## trigonal Y3GaAl2 (space group P-3m1)
r²SCAN results
unit cell volume: 138.7 Å³
number of formula units Z: 1
volume per atom: 23.11 Å³

## AgZn (space group P4/mmm)
PBE+D3(BJ) results
unit cell volume: 30.52 Å³
number of formula units Z: 1

## monoclinic TaNbAsP (space group Pc)
r²SCAN results
unit cell volume: 133.2 Å³
number of atoms in the cell: 8
volume per atom: 16.66 Å³

## orthorhombic TaW3 (space group Immm)
GGA-PBEsol results
unit cell volume (8 atoms): 128.6 Å³

## SnGeSi2O8 (space group C2/m)
rigid-ion Morse (force field) results
unit cell volume: 226.7 Å³
number of formula units Z: 2

## MnP-type MoAs
r²SCAN+rVV10 results
unit cell volume: 129.5 Å³
number of formula units Z: 4
volume per atom: 16.19 Å³

## rhombohedral RuNi2Ag (space group R-3m)
PET-OMat-S (machine-learned potential) results
unit cell volume (hexagonal axes, 12 atoms): 159.6 Å³
volume per atom: 13.30 Å³

## Ga4InAs5 (space group I-4m2)
GGA-PBEsol results
unit cell volume: 474.2 Å³
number of atoms in the cell: 20

## tetragonal PtB (space group I4/mmm)
GGA-PBE results
unit cell volume: 111.2 Å³
number of atoms in the cell: 8

## chalcopyrite MgSnAs2 (space group I-42d)
HSE results
unit cell volume: 441.1 Å³
number of atoms in the cell: 16
volume per atom: 27.57 Å³

## Na2ZnHfO4 (space group C2/m)
GGA-PBEsol results
unit cell volume: 184.3 Å³
number of atoms in the cell: 16
volume per atom: 11.52 Å³

## Cu4GaVO8 (space group I-4m2)
r²SCAN results
remark: doubtful
unit cell volume: 304.4 Å³
number of formula units Z: 2
volume per atom: 10.87 Å³

## TlInCl2 (space group R-3m)
r²SCAN+rVV10 results
unit cell volume (hexagonal axes): 382.6 Å³
number of atoms in the cell: 12

## monoclinic NaHSe (space group P21/m)
PET-MAD-S 1.6 (machine-learned potential) results
unit cell volume: 115.4 Å³
number of formula units Z: 2
volume per atom: 19.23 Å³

## tetragonal Cs2Ag2F9 (space group P422)
r²SCAN results
unit cell volume (Z = 1): 281.4 Å³
volume per atom: 21.65 Å³

## TiV2C2 (space group R-3m)
r²SCAN results
unit cell volume (hexagonal axes): 159.0 Å³
number of atoms in the cell: 15